Computed values

Within DD-RSH-CAM, Ge on P's site in BaP10 (Cmc21) (site 4a at 0 0.41 0.22) is found to have a transition level above valence band (+1/0) of 0.67 eV, a transition level below conduction band (+1/0) of 1.36 eV, a transition level above valence band (0/-1) of 0.85 eV and a transition level below conduction band (0/-1) of 1.19 eV.
Within r2SCAN with spin–orbit coupling, negative charge carriers (e⁻) in BaSrTi2O6 (I4mm) is found to have a Seebeck coefficient at 600 K (doping 1e+18 per cm³) of -622 μV/K, a Seebeck coefficient at 600 K (doping 1e+19 per cm³) of -424 μV/K, a Seebeck coefficient at 600 K (doping 1e+20 per cm³) of -233 μV/K and a Seebeck coefficient at 600 K (doping 1e+21 per cm³) of -86 μV/K.
mullite-type Bi2Al4O9 was studied in r2SCAN meta-GGA, where its mean Bader basin volume (Bi) equals 19.5 Å³, its mean Bader basin volume (Al) equals 3.4 Å³ and its mean Bader basin volume (O) equals 14.1 Å³.
Ba2SiTe2S2 (P21/m) was studied in r2SCAN+rVV10, where its mean Bader basin volume (Ba) equals 27.3 Å³, its mean Bader basin volume (Si) equals 10.0 Å³, its mean Bader basin volume (Te) equals 46.7 Å³ and its mean Bader basin volume (S) equals 30.9 Å³.
C44H22F4N4 (P-1) was studied in r2SCAN+rVV10 shifted to the HSE06 gap, where its calculated onset above band gap equals 0.02 eV, its direct absorption at 589 nm equals 0.67 per μm and its efficiency of an ideal solar cell 0.5 μm thick by direct absorption equals 22.2 %.
Within r2SCAN+U shifted to the HSE06 gap, BaCd2CoF8 (P2/m) is found to have a refractive index at 589 nm (at 17° from a) of 1.56, a refractive index at 589 nm (at 18° from c) of 1.57 and a refractive index at 589 nm (along b) of 1.59.
Co2Pd4P (P4/mmm) (double counting: fixed, bands: pbesol, kelvin: 600) was studied in PBEsol+DMFT at 600 K with a fixed double counting, paramagnetic, where its paramagnet's gap by DMFT equals 0.0 eV, its paramagnet's largest lasting local moment along one axis by DMFT equals 1.89 μB and its largest instantaneous local moment along one axis by DMFT equals 2.00 μB.
Within DFT-LDA, AsSeCl (C2/m) (pressurized to 4 GPa) is found to have a volume of 21.1 Å³ per atom.
Within r2SCAN+rVV10, the fluorite-type CaF2(110)/Rh(111) interface (remark: this method failed a lab check: a work of adhesion's change between two substrates) is found to have a work of separation of 0.62 J/m², a work of adhesion (at most twice the metal's surface energy) of 0.62 J/m² and a contact angle of 140 degrees.
Within r2SCAN meta-GGA, Zr3Ni2AuZn3 (P-62m) is found to have a reflectance (450 nm) of 55 %, a reflectance (550 nm) of 60 %, a reflectance (633 nm) of 61 % and a reflectance (650 nm) of 60 %.
Within HSE06 hybrid DFT, a neutral Pd vacancy (site 5 of 5) in MnPd14Ga (P4/mmm) (32-atom cell) (remark: doubtful) is found to have a net spin moment of the cell of 15.78 μB.
N on O's site in BaAl2O(BO3)2 (R32) (site 18f at 0.03 0.57 0.93, in the growth that favours it most) was studied in r2SCAN with HSE06 band edges, where its formation energy with Fermi level in mid gap equals 2.67 eV.
Within r2SCAN meta-GGA, Y5RuRh2 (Pbam) is found to have a formation energy of -0.55 eV per atom.
Y2RhB10 (Pbam) was studied in r2SCAN meta-GGA, where its colour CIELAB (L*) equals 69, its colour CIELAB (a*) equals 0.00, its colour CIELAB (b*) equals 2 and its colour CIELAB (C*) equals 2.
Within DFT (PBEsol), Al6N5P (R3) is found to have a volume of 11.8 Å³ per atom.
Within r2SCAN meta-GGA, MnIr5Ga4 (P4/mmm) (remark: metallic, and in good metals electrons carry most of the heat) is found to have a bulk over shear modulus of 2.61, a longitudinal sound speed of 4.83 km/s, a transverse sound speed of 2.43 km/s, a mean sound speed of 2.73 km/s, a Debye temperature of 338 K and a minimum lattice thermal conductivity of 0.93 W/(m K).
IrNb3(PO4)6 (R3) was studied in r2SCAN meta-GGA, where its elastic constant (C15) equals 2.3 GPa.
A Ni dopant on a Sn site (Ni_Sn) in Ruddlesden-Popper Ba2SnO4 (I4/mmm) (sublattice concentration 1/5) was studied in r2SCAN meta-GGA, where its calculated widest gap near the Fermi level equals 1.923 eV and its calculated gap between filled and empty levels equals 1.392 eV.
Within PET-OMat-S (machine-learned potential), NbV3Ge8 (Immm) (remark: without LO-TO splitting) is found to have a highest zone-center phonon of 254 cm⁻¹.
Y6TeS12 (R-3) was studied in HSE06 hybrid DFT, where its calculated band gap equals 0.15 eV.
Within HSE06 hybrid DFT, ReP3 (Pnma) is found to have a calculated least direct gap of 0.55 eV, a calculated band gap with spin-orbit coupling of 0.38 eV and a calculated least direct gap with spin-orbit coupling of 0.38 eV.
Sr2LuPaO6 (P21/c) was studied in r2SCAN meta-GGA, where its field gradient Vzz (Sr) equals -5.36 ×10²¹ V/m², its field gradient's asymmetry (Sr) equals 0.20, its quadrupole coupling size (Sr) equals 39.5 MHz, its highest NQR line (Sr) equals 6.57 MHz, its field gradient Vzz (Lu) equals 4.33 ×10²¹ V/m² and its field gradient's asymmetry (Lu) equals 0.27.
LiAcPt2Sn2 (P-3m1) was studied in r2SCAN meta-GGA, where its states at the Fermi level equals 0.52 per eV per atom.
Pb3Zn3Se5Te (P3m1) was studied in r2SCAN meta-GGA, where its volume equals 30.9 Å³ per atom.